First-principles data

According to DFT-PBEsol, tetragonal Sr2CaRuO6 (I4/m) has a unit cell volume (20 atoms) of 266.4 Å³.

At the DFT-HSE06 level, rhombohedral CaGa2B2O7 (R32) shows a unit cell volume (hexagonal axes, Z = 3) of 497.3 Å³.

According to r2SCAN+rVV10, tetragonal Sc2NiIn8 (P4/mmm) has a unit-cell volume of 235.0 Å³ and a number of formula units Z of 1.

At the r2SCAN+rVV10 level, monoclinic Hg2GeBi4 (Pm) shows a unit cell volume of 2203 Å³, a number of formula units Z of 10 and a volume per atom of 31.47 Å³.

At the r2SCAN+rVV10 level, rhombohedral Cs3Pt2 (R-3c) shows a cell volume (hexagonal axes) of 935.7 Å³ and a number of formula units Z of 6.

At the DFT-PBEsol level, rock-salt CsH (Fm-3m) shows a cell volume (8 atoms) of 245.3 Å³.

At the PET-MAD-S 1.6 (machine-learned potential) level, PtAuSn4 (P4/mmm) shows a volume of the unit cell (6 atoms) of 144.8 Å³ and a volume per atom of 24.14 Å³.

According to DFT-PBEsol, rhombohedral Zn4S2SeTe (R3m) has a unit-cell volume (hexagonal axes) of 434.6 Å³, a number of formula units Z of 3 and a volume per atom of 18.11 Å³.

According to DFT-r2SCAN, AlTiVO6 (P42nm) has a cell volume V (Z = 2) of 173.9 Å³.

At the DFT-HSE06 level, orthorhombic LuAlTa2O8 (Cmmm) shows a volume of the unit cell (24 atoms) of 277.6 Å³.

At the rVV10 level, monoclinic Ge2SbTe2Se (Pm) shows a cell volume V of 362.1 Å³ and a number of atoms in the cell of 12.

At the r2SCAN+rVV10 level, triclinic Au2SnF8 (P-1) shows a volume of the unit cell of 156.6 Å³ and a number of formula units Z of 1.

At the DFT-r2SCAN level, monoclinic Sr2InAl3 (Cm) shows a unit cell volume (12 atoms) of 314.8 Å³.

According to MACE-MPA-0 (machine-learned potential), cubic NbWMn2 (Pm-3m) has a conventional cell volume of 222.8 Å³ and a number of atoms in the cell of 16.

At the r2SCAN+D3(BJ)-ATM level, tetragonal LaCuAlSi2 (I4mm) shows a unit cell volume (10 atoms) of 181.7 Å³.

According to rev-vdW-DF2, orthorhombic Zr4AgAl3 (Pmmm) has a volume of the unit cell of 153.9 Å³ and a number of formula units Z of 1.

According to DFT-PBE, tetragonal Ti3Ta2Al12Si3 (I4/mmm) has a unit cell volume (40 atoms) of 618.4 Å³.

According to r2SCAN+U, monoclinic Sr4LaMn5O15 (C2/m) has a unit cell volume of 560.0 Å³, a number of formula units Z of 2 and a volume per atom of 11.20 Å³.

At the r2SCAN+rVV10 level, LiMgAlF6 (P321) shows a volume of the unit cell (27 atoms) of 265.4 Å³ and a volume per atom of 9.830 Å³.

At the MACE-MPA-0 (machine-learned potential) level, ilmenite-type zinc metatitanate shows a volume of the conventional unit cell (hexagonal axes, 30 atoms) of 321.9 Å³.

According to BEEF-vdW, monoclinic KEuSiS4 (P2_1) has a conventional cell volume of 376.9 Å³, a number of atoms in the cell of 14 and a volume per atom of 26.92 Å³.

At the DFT-r2SCAN level, rhombohedral Sc3RhO6 (R-3) shows a conventional cell volume (hexagonal axes, Z = 6) of 697.2 Å³.

According to DFT-r2SCAN, tetragonal WPt2Ni (I-4m2) has a volume of the unit cell of 113.0 Å³ and a number of atoms in the cell of 8.

According to DFT (LDA), CdRhPdZn (F-43m) has a unit cell volume of 230.0 Å³ and a number of formula units Z of 4.

According to r2SCAN+D3(BJ)-ATM, hexagonal triberyllium dinitride has a unit-cell volume of 67.20 Å³, a number of formula units Z of 2 and a volume per atom of 6.721 Å³.

At the DFT-HSE06 level, orthorhombic Cs4CuAg3O4 (Fmm2) shows a cell volume of 1301 Å³, a number of formula units Z of 4 and a volume per atom of 27.10 Å³.

According to DFT-r2SCAN, orthorhombic ScVCoB6 (Pbam) has a conventional cell volume (Z = 4) of 297.0 Å³ and a volume per atom of 8.250 Å³.

At the HSE12s level, tetragonal Ni2AuGa (P4/mmm) shows a unit cell volume (4 atoms) of 51.55 Å³ and a volume per atom of 12.89 Å³.

According to DFT-r2SCAN, SrAu4S3 (Pnma) has a unit cell volume of 733.4 Å³ and a number of formula units Z of 4.

At the DFT-r2SCAN level, RbTlTi2O5 (C2/m) shows a unit cell volume of 590.8 Å³ and a number of formula units Z of 4.

At the OFR2 level, Y4LuP5 (I4/m) shows a conventional cell volume of 439.5 Å³ and a number of formula units Z of 2.

According to r2SCAN+rVV10, LaGeSe3 (P21/c) has a conventional cell volume of 531.2 Å³ and a number of atoms in the cell of 20.